Calculated properties

Crystal & Space group & Functional & Result \\
\hline
tetragonal Hf$_{2}$Ir & I4/mmm, No. 139 & optPBE-vdW & cell volume (Z = 2) 113.9 Å³; volume per atom 18.98 Å³ \\
orthorhombic BN & Fmm2, No. 42 & rev-vdW-DF2 & volume of the unit cell (Z = 4) 71.58 Å³ \\
orthorhombic CaZn$_{2}$PSb & Pmmm, No. 47 & GGA-PBEsol & unit-cell volume (Z = 1) 110.8 Å³ \\
monoclinic K$_{2}$In$_{2}$RuO$_{6}$ & C2/m, No. 12 & r²SCAN & conventional cell volume (22 atoms) 330.9 Å³ \\
tetragonal CaYAsS & P4/mmm, No. 123 & SevenNet-0 (machine-learned potential) & cell volume V (Z = 1) 96.49 Å³; volume per atom 24.12 Å³ \\
TaSnSe4 & P2/m & DFT-LDA & cell volume 141.6 Å³; number of atoms in the cell 6 \\
rhombohedral Li$_{2}$CdZnAs$_{2}$ & R3m, No. 160 & PET-MAD-S 1.6 (machine-learned potential) & cell volume V (hexagonal axes, 18 atoms) 339.4 Å³ \\
trigonal Mg$_{2}$ZnTe$_{3}$O$_{12}$ & P-31m, No. 162 & HSE & cell volume (36 atoms) 412.6 Å³ \\